Simulation summary

W2Mo2S3Se5 (P3m1) / PBE+D3(BJ) / cell volume: 226.2 Å³ / number of atoms in the cell: 12
CsCl-type TmAu / revPBE+D3 / cell volume (Z = 1): 42.66 Å³ / volume per atom: 21.33 Å³
NiTe2 (Pa-3) / DFT-LDA / cell volume (Z = 4): 243.0 Å³
Sc4SbS4 (C2/m) / PET-OMat-S (machine-learned potential) / cell volume: 393.5 Å³ / number of formula units Z: 2
TlInPbBr2I2 (#8) / r2SCAN meta-GGA / cell volume (Z = 2): 550.5 Å³ / volume per atom: 39.32 Å³
BeHg6Te7 (R3) / DFT (PBEsol) / cell volume (hexagonal axes, Z = 3): 1358 Å³
Cs2NaVF6 (C2/m) / r2SCAN+U / cell volume: 688.4 Å³ / number of atoms in the cell: 40
Hf3Pt2Se10 (C2/m) / SevenNet-0+D3(BJ) (machine-learned potential) / cell volume (Z = 2): 672.9 Å³
PbZn6Pd7F42 (#148) / r2SCAN0 / cell volume (hexagonal axes): 2092 Å³ / number of atoms in the cell: 168 / volume per atom: 12.45 Å³
Au2PTe3I2 (Pm) / optB88-vdW / cell volume: 237.6 Å³ / number of atoms in the cell: 8 / volume per atom: 29.70 Å³
KTh2Se6 (#71) / r2SCAN+rVV10 / cell volume: 511.6 Å³ / number of atoms in the cell: 18
CrFe2Al (F-43m) / optPBE-vdW (remark: doubtful) / cell volume: 193.9 Å³ / number of atoms in the cell: 16
Zr8LiPdAg2 (#139) / HSE06 hybrid DFT / cell volume (24 atoms): 500.5 Å³
CaZn2GaAl (#5) / HSE06 hybrid DFT / cell volume: 194.7 Å³ / number of formula units Z: 2
NaAlGeSe4 (#82) / PET-OMAD-S (machine-learned potential) / cell volume: 371.7 Å³ / number of formula units Z: 2
ScMgPd4Sn2 (#166) / r2SCAN meta-GGA / cell volume (hexagonal axes): 411.1 Å³ / number of atoms in the cell: 24 / volume per atom: 17.13 Å³
Cr2As (#129) / r2SCAN meta-GGA (remark: doubtful) / cell volume (Z = 2): 89.93 Å³ / volume per atom: 14.99 Å³
C4Cl2F6Te (#15) / SevenNet-0+D3(BJ) (machine-learned potential) / cell volume (Z = 4): 886.1 Å³
Rb2TeSe4 (#12) / r2SCAN+rVV10 / cell volume (Z = 2): 446.0 Å³
Ba3SnO (#74) / WC / cell volume (Z = 4): 630.1 Å³ / volume per atom: 31.51 Å³
RhNi4 (#166) / DFT (PBEsol) / cell volume (hexagonal axes, Z = 3): 168.7 Å³ / volume per atom: 11.25 Å³
BaFe4O7 (P63/m) / r2SCAN meta-GGA (remark: not the ground state) / cell volume (Z = 2): 323.4 Å³ / volume per atom: 13.48 Å³
Ge2ZnO3 (#11) / r2SCAN+rVV10 / cell volume (12 atoms): 169.9 Å³ / volume per atom: 14.16 Å³
ZrNb2 (#69) / PET-OMat-S (machine-learned potential) / cell volume: 238.7 Å³ / number of atoms in the cell: 12